As3BiSb2Y6 (C2/m, no. 12)
functional: r2SCAN+rVV10
unscreened Drude plasma frequency ħω_p: 2.24 eV
unscreened plasma energy (minimum over polarisation directions): 2.17 eV
lowest plasmon energy: 15.65 eV
total solar absorptance of an opaque surface: 62 %
light transmittance τ_v of a 10 nm layer: 40 %
spectral width of the indefinite-permittivity range: 0.00 eV

AlRu2Si (P4/mmm, no. 123)
functional: r²SCAN
unscreened Drude plasma frequency ħω_p: 6.65 eV
unscreened plasma energy (minimum over polarisation directions): 6.39 eV
lowest plasmon energy: 1.73 eV
energy width of the transparent range above the plasmon: 0.00 eV
total solar absorptance of an opaque surface: 43 %
light transmittance τ_v of a 10 nm layer: 51 %

HfNiPd2 (P4/mmm, no. 123)
functional: r²SCAN
unscreened Drude plasma frequency ħω_p: 2.57 eV
unscreened plasma energy (minimum over polarisation directions): 2.49 eV
lowest plasmon energy: 14.69 eV
total solar absorptance of an opaque surface: 44 %
light transmittance τ_v of a 10 nm layer: 9 %
spectral width of the indefinite-permittivity range: 0.00 eV

NS3Se3Y8 (R-3m, no. 166)
functional: r²SCAN
unscreened Drude plasma frequency ħω_p: 2.41 eV
unscreened plasma energy (minimum over polarisation directions): 1.64 eV
lowest plasmon energy: 12.96 eV
plasmonic figure of merit −ε′/ε″ at 633 nm: 0.55
total solar absorptance of an opaque surface: 45 %
light transmittance τ_v of a 10 nm layer: 48 %

Ga3IrSc3Sn2 (P-62m, no. 189)
functional: r²SCAN
unscreened Drude plasma frequency ħω_p: 2.96 eV
unscreened plasma energy (minimum over polarisation directions): 2.90 eV
lowest plasmon energy: 14.98 eV
total solar absorptance of an opaque surface: 50 %
light transmittance τ_v of a 10 nm layer: 20 %
spectral width of the indefinite-permittivity range: 0.00 eV

AsHf2Ni (P2_1/m, no. 11)
functional: r²SCAN
unscreened Drude plasma frequency ħω_p: 3.14 eV
unscreened plasma energy (minimum over polarisation directions): 2.05 eV
lowest plasmon energy: 18.80 eV
total solar absorptance of an opaque surface: 49 %
light transmittance τ_v of a 10 nm layer: 34 %
spectral width of the indefinite-permittivity range: 0.00 eV

In4PdRh3 (R-3m, no. 166)
functional: r²SCAN
unscreened Drude plasma frequency ħω_p: 4.98 eV
unscreened plasma energy (minimum over polarisation directions): 4.68 eV
lowest plasmon energy: 12.17 eV
plasmonic figure of merit −ε′/ε″ at 633 nm: 0.18
total solar absorptance of an opaque surface: 43 %
light transmittance τ_v of a 10 nm layer: 40 %

CuFe4Ta (F-43m, no. 216)
functional: r²SCAN
unscreened Drude plasma frequency ħω_p: 3.59 eV
lowest plasmon energy: 16.54 eV
total solar absorptance of an opaque surface: 38 %
light transmittance τ_v of a 10 nm layer: 18 %
average interband ε₂ between 800 and 2500 nm: 53

Ga2Pu (P6/mmm, no. 191)
functional: r²SCAN
unscreened Drude plasma frequency ħω_p: 3.36 eV
lowest plasmon energy: 13.49 eV
plasmonic figure of merit −ε′/ε″ at 633 nm: 0.00
total solar absorptance of an opaque surface: 52 %
light transmittance τ_v of a 10 nm layer: 37 %
spectral width of the indefinite-permittivity range: 0.00 eV

rhodium monophosphide (Pnma, no. 62)
functional: r²SCAN
unscreened Drude plasma frequency ħω_p: 3.38 eV
unscreened plasma energy (minimum over polarisation directions): 2.72 eV
lowest plasmon energy: 21.89 eV
total solar absorptance of an opaque surface: 53 %
light transmittance τ_v of a 10 nm layer: 26 %
spectral width of the indefinite-permittivity range: 0.00 eV

Au4Mg2SrZn (R-3m, no. 166)
functional: r²SCAN
unscreened Drude plasma frequency ħω_p: 4.92 eV
unscreened plasma energy (minimum over polarisation directions): 3.39 eV
plasmonic figure of merit −ε′/ε″ at 633 nm: 0.41
total solar absorptance of an opaque surface: 30 %
light transmittance τ_v of a 10 nm layer: 19 %
spectral width of the indefinite-permittivity range: 0.00 eV

C2In2Nb3Zr (P3m1, no. 156)
functional: r²SCAN
unscreened Drude plasma frequency ħω_p: 3.25 eV
unscreened plasma energy (minimum over polarisation directions): 2.48 eV
lowest plasmon energy: 17.12 eV
total solar absorptance of an opaque surface: 47 %
light transmittance τ_v of a 10 nm layer: 23 %
spectral width of the indefinite-permittivity range: 0.00 eV

AsLa4Se3 (I4/mmm, no. 139)
functional: r2SCAN+rVV10
unscreened Drude plasma frequency ħω_p: 4.75 eV
unscreened plasma energy (minimum over polarisation directions): 4.51 eV
lowest plasmon energy: 1.77 eV
energy width of the transparent range above the plasmon: 0.00 eV
total solar absorptance of an opaque surface: 52 %
light transmittance τ_v of a 10 nm layer: 70 %

ZrPd2In2 (Pmmn)
functional: r²SCAN
unscreened Drude plasma frequency ħω_p: 3.84 eV
unscreened plasma energy (minimum over polarisation directions): 2.01 eV
lowest plasmon energy: 12.13 eV
plasmonic figure of merit −ε′/ε″ at 633 nm: 0.19
total solar absorptance of an opaque surface: 44 %
light transmittance τ_v of a 10 nm layer: 27 %

BaAg3 (Pnma)
functional: r²SCAN
unscreened Drude plasma frequency ħω_p: 3.54 eV
unscreened plasma energy (minimum over polarisation directions): 3.22 eV
lowest plasmon energy: 7.73 eV
plasmonic figure of merit −ε′/ε″ at 633 nm: 0.49
total solar absorptance of an opaque surface: 39 %
light transmittance τ_v of a 10 nm layer: 36 %

Ti5Ga2Al (I4/mmm)
functional: r²SCAN
unscreened Drude plasma frequency ħω_p: 3.16 eV
unscreened plasma energy (minimum over polarisation directions): 2.30 eV
lowest plasmon energy: 16.33 eV
plasmonic figure of merit −ε′/ε″ at 633 nm: 0.03
total solar absorptance of an opaque surface: 42 %
light transmittance τ_v of a 10 nm layer: 25 %

Ag2Mg8Rh (C2/m, no. 12)
functional: r²SCAN
unscreened Drude plasma frequency ħω_p: 5.83 eV
unscreened plasma energy (minimum over polarisation directions): 5.01 eV
lowest plasmon energy: 10.49 eV
plasmonic figure of merit −ε′/ε″ at 633 nm: 0.54
total solar absorptance of an opaque surface: 24 %
light transmittance τ_v of a 10 nm layer: 22 %

AlCo2Sc (Pmma, no. 51)
functional: r²SCAN
unscreened Drude plasma frequency ħω_p: 3.35 eV
unscreened plasma energy (minimum over polarisation directions): 2.60 eV
lowest plasmon energy: 14.55 eV
plasmonic figure of merit −ε′/ε″ at 633 nm: 0.01
total solar absorptance of an opaque surface: 40 %
light transmittance τ_v of a 10 nm layer: 21 %

AlW3 (Cmcm, no. 63)
functional: r²SCAN
unscreened Drude plasma frequency ħω_p: 3.33 eV
unscreened plasma energy (minimum over polarisation directions): 2.60 eV
lowest plasmon energy: 23.55 eV
total solar absorptance of an opaque surface: 43 %
light transmittance τ_v of a 10 nm layer: 15 %
spectral width of the indefinite-permittivity range: 0.00 eV

CeFeGe3 (I4mm, no. 107)
functional: r²SCAN
unscreened Drude plasma frequency ħω_p: 2.87 eV
unscreened plasma energy (minimum over polarisation directions): 2.76 eV
lowest plasmon energy: 16.06 eV
total solar absorptance of an opaque surface: 46 %
light transmittance τ_v of a 10 nm layer: 19 %
spectral width of the indefinite-permittivity range: 0.00 eV

PuRh2Si2 (I4/mmm)
functional: r²SCAN
unscreened Drude plasma frequency ħω_p: 1.84 eV
lowest plasmon energy: 17.33 eV
plasmonic figure of merit −ε′/ε″ at 633 nm: 0.18
total solar absorptance of an opaque surface: 44 %
light transmittance τ_v of a 10 nm layer: 28 %
spectral width of the indefinite-permittivity range: 0.00 eV

Co3In2Zn (P4/mmm, no. 123)
functional: r²SCAN
unscreened Drude plasma frequency ħω_p: 3.10 eV
lowest plasmon energy: 13.04 eV
total solar absorptance of an opaque surface: 47 %
light transmittance τ_v of a 10 nm layer: 24 %
average interband ε₂ between 800 and 2500 nm: 26

AlFePtTi (F-43m, no. 216)
functional: r²SCAN
unscreened Drude plasma frequency ħω_p: 3.16 eV
lowest plasmon energy: 17.71 eV
total solar absorptance of an opaque surface: 48 %
light transmittance τ_v of a 10 nm layer: 22 %
average interband ε₂ between 800 and 2500 nm: 28

SbSc4Se2Te (P2/m, no. 10)
functional: r²SCAN
unscreened Drude plasma frequency ħω_p: 3.41 eV
unscreened plasma energy (minimum over polarisation directions): 2.87 eV
lowest plasmon energy: 17.30 eV
total solar absorptance of an opaque surface: 55 %
light transmittance τ_v of a 10 nm layer: 52 %
spectral width of the indefinite-permittivity range: 0.18 eV

AsBaF (C2/m, no. 12)
functional: r2SCAN+rVV10
unscreened Drude plasma frequency ħω_p: 2.47 eV
unscreened plasma energy (minimum over polarisation directions): 0.37 eV
lowest plasmon energy: 7.74 eV
onset of interband transitions: 0.41 eV
total solar absorptance of an opaque surface: 67 %
light transmittance τ_v of a 10 nm layer: 45 %

Sr3Au4Al2 (C2/m)
functional: r²SCAN
unscreened Drude plasma frequency ħω_p: 3.32 eV
unscreened plasma energy (minimum over polarisation directions): 2.54 eV
lowest plasmon energy: 8.43 eV
plasmonic figure of merit −ε′/ε″ at 633 nm: 0.45
total solar absorptance of an opaque surface: 38 %
light transmittance τ_v of a 10 nm layer: 35 %

Sc6Ir7Ga16 (Fm-3m)
functional: r²SCAN
unscreened Drude plasma frequency ħω_p: 2.17 eV
total solar absorptance of an opaque surface: 44 %
light transmittance τ_v of a 10 nm layer: 26 %
average interband ε₂ between 800 and 2500 nm: 44

BaLaPd10 (Pmmm)
functional: r²SCAN
unscreened Drude plasma frequency ħω_p: 3.86 eV
unscreened plasma energy (minimum over polarisation directions): 2.98 eV
lowest plasmon energy: 7.58 eV
plasmonic figure of merit −ε′/ε″ at 633 nm: 0.17
total solar absorptance of an opaque surface: 40 %
light transmittance τ_v of a 10 nm layer: 24 %

Y4SnC2Bi (P-6m2)
functional: r²SCAN
unscreened Drude plasma frequency ħω_p: 4.18 eV
unscreened plasma energy (minimum over polarisation directions): 0.71 eV
lowest plasmon energy: 13.73 eV
plasmonic figure of merit −ε′/ε″ at 633 nm: 0.07
total solar absorptance of an opaque surface: 48 %

Au3CaLa (Cmcm, no. 63)
functional: r²SCAN
unscreened Drude plasma frequency ħω_p: 3.76 eV
unscreened plasma energy (minimum over polarisation directions): 3.59 eV
lowest plasmon energy: 11.42 eV
plasmonic figure of merit −ε′/ε″ at 633 nm: 0.54
total solar absorptance of an opaque surface: 38 %
light transmittance τ_v of a 10 nm layer: 43 %

CuAgAl (I4mm)
functional: r²SCAN
unscreened Drude plasma frequency ħω_p: 7.47 eV
unscreened plasma energy (minimum over polarisation directions): 5.88 eV
plasmonic figure of merit −ε′/ε″ at 633 nm: 0.81
total solar absorptance of an opaque surface: 29 %
light transmittance τ_v of a 10 nm layer: 30 %
average interband ε₂ between 800 and 2500 nm: 26

AgPd4Pt15 (P4/mmm, no. 123)
functional: r²SCAN
unscreened Drude plasma frequency ħω_p: 5.97 eV
unscreened plasma energy (minimum over polarisation directions): 5.47 eV
plasmonic figure of merit −ε′/ε″ at 633 nm: 1.1
total solar absorptance of an opaque surface: 20 %
light transmittance τ_v of a 10 nm layer: 19 %
spectral width of the indefinite-permittivity range: 0.00 eV